Computed values

With r²SCAN+rVV10, we obtain for C23H28NO3P (P1) an elastic constant (C44) of 11.7 GPa, an elastic constant (C55) of 4.2 GPa, an elastic constant (C66) of 4.5 GPa, an elastic constant (C14) of -0.7 GPa, an elastic constant (C15) of 0.3 GPa and an elastic constant (C16) of -1.1 GPa.
Calculations on tetragonal Rb$_2$CuF$_6$ (I4/mmm) with DFT (r2SCAN) yield an elastic constant (C11) of 34.8 GPa, an elastic constant (C12) of 13.8 GPa, an elastic constant (C13) of 15.8 GPa, an elastic constant (C33) of 34.1 GPa, an elastic constant (C44) of 10.4 GPa and an elastic constant (C66) of -10.3 GPa.